According to r2SCAN+rVV10, Al2TeSe2 (I4_1md) has an energy above hull of 0.0 meV/atom, a cohesive energy of 3.93 eV/atom, a density of 4.00 g/cm³ and a formation energy with spin-orbit coupling of -0.850 eV/atom.
According to r2SCAN+rVV10, HfGaCl5 (C2/c) has an energy above hull of 98 meV/atom, a cohesive energy of 4.05 eV/atom, a density of 3.56 g/cm³ and a formation energy with spin-orbit coupling of -1.719 eV/atom.